Simulation summary

compound & space group & method & result \\
\hline
NV2 & No. 136 & rev-vdW-DF2 & conventional cell volume 63.76 Å³; number of atoms in the cell 6; volume per atom 10.63 Å³ \\
PdNi3 & C2/m & DFT-PBEsol & unit-cell volume (Z = 2) 92.54 Å³ \\
Ga2Sn4BiAs & Aem2 & DFT-HSE06 & cell volume 1008 Å³; number of atoms in the cell 32 \\
F5Na4Tl & No. 12 & DFT-r2SCAN & unit cell volume (Z = 2) 284.0 Å³ \\
CaCr2O4 & Fd-3m & MACE-MPA-0 (machine-learned potential) & cell volume V 684.8 Å³; number of formula units Z 8 \\
AsIr2SbTe2 & No. 6 & DFT-HSE06 & cell volume V (Z = 1) 129.6 Å³; volume per atom 21.59 Å³ \\
CuGeU & No. 187 & DFT-r2SCAN & unit cell volume 59.27 Å³; number of formula units Z 1; volume per atom 19.76 Å³ \\
GeO8SnTi2 & No. 47 & DFT-r2SCAN & unit cell volume 127.0 Å³; number of formula units Z 1; volume per atom 10.58 Å³ \\
BaLiTe3Y & No. 63 & r2SCAN+rVV10 & volume of the unit cell (Z = 4) 767.5 Å³ \\
In(OH)3 & R-3 & PBE+D3 & volume of the conventional unit cell (hexagonal axes) 766.1 Å³; number of formula units Z 12; volume per atom 9.120 Å³ \\
CdCsN3O6 & No. 146 & DFT-r2SCAN & unit cell volume (hexagonal axes) 486.4 Å³; number of formula units Z 3 \\
CaO6SnSrTi & No. 99 & SevenNet-l3i5+D3(BJ) (machine-learned potential) & volume of the unit cell (Z = 1) 126.7 Å³ \\
AgIn & P3m1 & PET-OMAD-S (machine-learned potential) & unit cell volume 81.61 Å³; number of formula units Z 2; volume per atom 20.40 Å³ \\
CoGe4NiRu2 & No. 166 & DFT-PBEsol & unit cell volume (hexagonal axes, 24 atoms) 313.3 Å³ \\
CdO6Pb2Se & No. 225 & r2SCANh & unit cell volume (40 atoms) 517.5 Å³; volume per atom 12.94 Å³ \\
Ta2PdSe7 & C2/m & r2SCAN+rVV10 & conventional cell volume 895.6 Å³; number of formula units Z 4; volume per atom 22.39 Å³ \\